Computed values

Ca3InN3 (space group P63/m) by r²SCAN => energy above the hull (EAH) 76 meV per atom, cohesion energy 4.02 eV atom⁻¹, calculated density 3.82 g/cm3
Na3B5O9·H2O (space group Pca21, No. 29) by r²SCAN => energy above the hull (EAH) 0.0 meV per atom, cohesion energy 5.67 eV atom⁻¹, calculated density 2.52 g/cm3
K3Pa2PuSe6 (space group C2/m) by r2SCAN+rVV10 => energy above the hull (EAH) 19 meV per atom, cohesion energy 4.69 eV atom⁻¹, calculated density 6.14 g/cm3, spin-orbit-corrected formation energy per atom -1.647 eV atom⁻¹
C7H16N2O9 (space group P21212) by r2SCAN+rVV10 => energy above the hull (EAH) 110 meV per atom, cohesion energy 4.46 eV atom⁻¹, calculated density 1.57 g/cm3
Cs3RbNa2Bi2 (space group P3m1, No. 156) by r2SCAN+rVV10 => energy above the hull (EAH) 5 meV per atom, cohesion energy 1.84 eV atom⁻¹, calculated density 4.32 g/cm3, spin-orbit-corrected formation energy per atom -0.515 eV atom⁻¹
K2TcBr6 (space group Fm-3m, No. 225) by r2SCAN+rVV10 => energy above the hull (EAH) 6 meV per atom, cohesion energy 3.20 eV atom⁻¹, calculated density 4.01 g/cm3
C9H13ClN2O5 (space group P-1) by r2SCAN+rVV10 => energy above the hull (EAH) 461 meV per atom, cohesion energy 4.38 eV atom⁻¹, calculated density 1.62 g/cm3
Ba3Ce2ThAs6 (space group C2/m) by r2SCAN+rVV10 => energy above the hull (EAH) 18 meV per atom, cohesion energy 4.86 eV atom⁻¹, calculated density 6.13 g/cm3, spin-orbit-corrected formation energy per atom -1.524 eV atom⁻¹
Tl2SmTbS4 (space group P2/m, No. 10) by r2SCAN+rVV10 (remark: 4f levels left out) => energy above the hull (EAH) 1 meV per atom, calculated density 6.66 g/cm3, spin-orbit-corrected formation energy per atom -1.684 eV atom⁻¹
CuGaCr4S8 (space group F-43m) by r²SCAN => energy above the hull (EAH) 0.0 meV per atom, cohesion energy 4.16 eV atom⁻¹, calculated density 4.04 g/cm3
Ra(NH3)2(BH4)2 (space group Pnc2) by r2SCAN+rVV10 => energy above the hull (EAH) 5 meV per atom, cohesion energy 3.40 eV atom⁻¹, calculated density 2.53 g/cm3, spin-orbit-corrected formation energy per atom -0.424 eV atom⁻¹
RbK2GaSb2 (space group Ibam, No. 72) by r2SCAN+rVV10 => energy above the hull (EAH) 29 meV per atom, cohesion energy 2.40 eV atom⁻¹, calculated density 3.42 g/cm3, spin-orbit-corrected formation energy per atom -0.517 eV atom⁻¹
Cs4CrS4 (space group P42/nmc, No. 137) by r2SCAN+rVV10 => energy above the hull (EAH) 0.0 meV per atom, cohesion energy 3.41 eV atom⁻¹, calculated density 3.70 g/cm3
BaYMgNbO6 (space group P1, No. 1) by r²SCAN => energy above the hull (EAH) 87 meV per atom, cohesion energy 6.39 eV atom⁻¹, calculated density 5.70 g/cm3
AgScF5 (space group Immm, No. 71) by r²SCAN => energy above the hull (EAH) 66 meV per atom, cohesion energy 4.55 eV atom⁻¹, calculated density 3.85 g/cm3
C18H32N8O2 (space group P-1, No. 2) by r2SCAN+rVV10 => energy above the hull (EAH) 167 meV per atom, cohesion energy 4.45 eV atom⁻¹, calculated density 1.31 g/cm3